DFT results

With r²SCAN+rVV10, we obtain for CsSbCl$_3$ (Pm-3m) an ω$_p$ (E ∥ a) of 4.41 eV, a plasma frequency along the b axis of 4.41 eV, a c-axis plasma frequency of 4.41 eV and an intraband plasma frequency maximised over crystal directions of 4.41 eV.